Compound & Space group & System & Method & Remark & Result \\
\hline
NiZr$_2$As$_2$ & P6$_3$/mmc & - & DFT-r2SCAN & - & phonon free energy at 50 K 33 meV per atom; phonon free energy at 100 K 30 meV per atom; phonon free energy at 200 K 13 meV per atom; phonon free energy at 298 K -15 meV per atom; phonon free energy at 600 K -144 meV per atom; phonon free energy at 1000 K -373 meV per atom \\
AlAgCa & P-62m & - & DFT-r2SCAN & - & PDOS(E$_F$) of calcium 3d orbitals per eV per atom of Ca 0.51; PDOS(E$_F$) of silver 4d orbitals per eV per atom of Ag 0.049; PDOS(E$_F$) of aluminum 3p orbitals per eV per atom of Al 0.49 \\
SnAgTi & F-43m & - & rev-vdW-DF2 & not the ground state & atomic volume 21.1 Å^3/atom \\
a-Zn$_{0.6}$Mg$_{0.4}$O–4H-SiC interface & - & - & dielectric-dependent PBE0 & a learned potential made the glass & computed gate dielectric bandgap 3.809 eV \\
Fe$_7$B$_3$ & P6$_3$mc & neutral $\mathrm{B_{Fe}}$ center (site 1 of 3), 40-atom host supercell & OFR2 & - & density of states N(E) averaged over approximately E$_F$ ± 0.4 eV 0.671 states/eV per atom; spin polarization near the Fermi level -31.96 %; net μ$_{spin}$ per cell 54.82 Bohr magnetons; largest on-site spin moment 2.322 Bohr magnetons \\
W$_2$SeS$_3$ & Pm & $\mathrm{S_{W}}$ center, 1b position, fractional coordinates 0.49, 0.5, 1.0 & r²SCAN+rVV10 with HSE06 band edges & - & (0/-) acceptor level above the valence band 0.77 eV; (0/-) acceptor level below the conduction band 0.77 eV; (-/2-) double acceptor level above the valence band 1.25 eV; (-/2-) double acceptor level below the conduction band 0.28 eV \\
BaCl2·H2O & Pnma & - & DFT-r2SCAN & - & computed band gap 5.92 eV \\
VPd$_3$/6H-SiC(0001) metal-semiconductor junction & - & - & DFT-r2SCAN & - & areal energy density of the interface 0.84 J/m^2 \\